Cd3HgS3Se (P3m1, #156) / DFT-LDA / unit cell volume: 202.4 Å³ / number of formula units Z: 1
LuNi4In (F-43m) / GGA-PBEsol / unit cell volume: 327.1 Å³ / number of formula units Z: 4
Ta3Si5C8 (P-4, #81) / rSCAN / unit cell volume: 187.7 Å³ / number of formula units Z: 1
Mo2RhNi (Pmmm, #47) / BEEF-vdW / unit cell volume (Z = 1): 56.60 Å³
BaRh2Si9 (C2/c) / HSEsol / unit cell volume (48 atoms): 808.3 Å³ / volume per atom: 16.84 Å³
CsLiS (P-6m2, #187) / DFT-LDA / unit cell volume: 76.35 Å³ / number of formula units Z: 1
BaAl2ZrO6 (P21/m, #11) / rigid-ion Morse (force field) / unit cell volume (20 atoms): 266.5 Å³
Ga2TeS2 (I41md, #109) / r²SCAN / unit cell volume: 522.4 Å³ / number of formula units Z: 4
TiPdPb (F-43m, #216) / GGA-PBEsol / unit cell volume (12 atoms): 241.6 Å³
CaGe2O5 (Cmce, #64) / r²SCAN+rVV10 / unit cell volume: 689.9 Å³ / number of atoms in the cell: 64 / volume per atom: 10.78 Å³
D022 tantalum trialuminide / r²SCAN / unit cell volume (8 atoms): 125.5 Å³
B20 RuGe (P213, #198) / GGA-PBE / unit cell volume: 117.1 Å³ / number of atoms in the cell: 8
alpha-germanium telluride (R3m, #160) / GGA-PBE / unit cell volume (hexagonal axes): 167.2 Å³ / number of formula units Z: 3
La2AgIn3 (P3m1) / PET-OMAD-S (machine-learned potential) / unit cell volume: 158.7 Å³ / number of atoms in the cell: 6
Sn2S3Te (P-3m1, #164) / MACE-MPA-0+D3(BJ) (machine-learned potential) / unit cell volume: 291.9 Å³ / number of formula units Z: 2 / volume per atom: 24.32 Å³
HfRuNiAl (F-43m) / optB86b-vdW / unit cell volume (16 atoms): 233.6 Å³